compound; symmetry; method; result
orthorhombic K2LiHgCl5; Cmc21; r²SCAN+rVV10; "ΔE_hull 11 meV per atom; E_coh 2.98 eV/atom; density ρ 3.38 g/cc; formation enthalpy with spin-orbit coupling -1.777 eV/atom"
triclinic CsHg2AuBr8; P-1; r²SCAN+rVV10; "ΔE_hull 50 meV per atom; E_coh 2.16 eV/atom; density ρ 5.48 g/cc; formation enthalpy with spin-orbit coupling -0.662 eV/atom"
trigonal K3CaMn2Br9; P-3m1; r²SCAN+U+rVV10; "ΔE_hull 69 meV per atom; density ρ 3.46 g/cc"
trigonal Cs2MgMnH6; P-3m1; r2SCAN; "ΔE_hull 7 meV per atom; E_coh 2.30 eV/atom; density ρ 3.41 g/cc"